Simulation summary

Task: estimate the r2SCANh result for LaAlO$_{3}$ in P6$_{3}$/mmc.
Answer: unit cell volume 134.9 Å³, number of formula units Z 2 and volume per atom 13.49 Å³

Q: What does PET-OMat-S (machine-learned potential) give for ZrTiPd$_{2}$Si$_{2}$ in I$\bar{4}$?
A: The cell volume V is 443.5 Å³, the number of atoms in the cell is 24 and the volume per atom is 18.48 Å³.

Q: What does WC give for Ru?
A: The unit cell volume (2 atoms) is 26.89 Å³.

Q: What does SevenNet-0 (machine-learned potential) give for Pt$_{5}$SnSb in P4/mmm?
A: The unit-cell volume (7 atoms) is 126.1 Å³.

Task: estimate the RPBE result for KTi₂TaO₆ in P4mm, tetragonal (remark: not the ground state).
Answer: unit cell volume (Z = 1) 151.5 Å³ and volume per atom 15.15 Å³

Task: estimate the r2SCAN+rVV10 result for CaAlSiH in P3m1.
Answer: volume of the conventional unit cell 69.04 Å³ and number of formula units Z 1

Q: What does DFT (PBEsol) give for La3Ru2Ga3 in C2/m?
A: The cell volume (Z = 2) is 360.6 Å³ and the volume per atom is 22.54 Å³.

Task: estimate the r2SCAN meta-GGA result for MgZnAl in P$\bar{6}$2m.
Answer: unit cell volume (Z = 3) 157.7 Å³

Q: What does DFT (PBEsol) give for chalcopyrite AgGaS2 in I-42d?
A: The volume of the conventional unit cell is 334.8 Å³, the number of atoms in the cell is 16 and the volume per atom is 20.92 Å³.

Q: What does BEEF-vdW give for Ta$_{2}$Cu in Fmmm?
A: The cell volume (12 atoms) is 197.4 Å³.

Task: estimate the r2SCAN+rVV10 result for Pb$_{3}$SiO$_{5}$ in R3.
Answer: unit cell volume (hexagonal axes) 421.7 Å³ and number of atoms in the cell 27

Q: What does DFT-LDA give for K$_{2}$NaNF$_{6}$ in Fm$\bar{3}$m?
A: The unit cell volume is 487.4 Å³, the number of formula units Z is 4 and the volume per atom is 12.18 Å³.